crystal & symmetry & method & result \\
\hline
hafnium silicon telluride (HfSiTe) & P4/nmm & MACE-MPA-0 (machine-learned potential) & volume of the unit cell 131.5 Å³; number of atoms in the cell 6; volume per atom 21.92 Å³ \\
ordered Mg$_{0.2}$Cd$_{0.8}$S$_{0.6}$Te$_{0.3}$Se$_{0.1}$ & Pm & r²SCAN & unit cell volume 563.0 Å³; number of atoms in the cell 20 \\
CaTaVO$_6$ & F$\bar{4}$3m & PBE & conventional cell volume 456.3 Å³; number of atoms in the cell 36; volume per atom 12.68 Å³ \\
ordered W$_{0.75}$Mo$_{0.25}$S$_2$ & P$\bar{6}$m2 & PBE+D3(BJ) & cell volume (12 atoms) 208.5 Å³; volume per atom 17.38 Å³ \\
LiMn$_3$Pt$_4$Sn$_4$ & P$\bar{4}$3m & HSE12s & cell volume 244.2 Å³; number of formula units Z 1 \\
BaMg9Al2 & I41/amd & r²SCAN & cell volume (48 atoms) 1166 Å³; volume per atom 24.30 Å³ \\
Ti$_2$Ir & I4/mmm & PBEsol & cell volume 89.42 Å³; number of formula units Z 2 \\
ferrite (iron) & - & r²SCAN & cell volume 23.35 Å³; number of atoms in the cell 2; volume per atom 11.67 Å³ \\
Ba4TeS3 & Cmmm & r2SCAN+rVV10 & cell volume 563.0 Å³; number of formula units Z 2; volume per atom 35.19 Å³ \\
NpCuPO & P4/nmm & r²SCAN & unit cell volume (Z = 2) 118.2 Å³ \\
Ti$_5$C$_2$N$_3$ & R$\bar{3}$m & r²SCAN & volume of the unit cell (hexagonal axes, 30 atoms) 292.2 Å³ \\
Pb$_3$Zr$_2$O$_7$ & I4/mmm & r²SCAN & cell volume (Z = 2) 363.5 Å³; volume per atom 15.15 Å³ \\